Task: estimate the r²SCAN result for Cd4Cu4Ca3 [I-43m, cubic].
Answer: net magnetic moment 0.00 μB per atom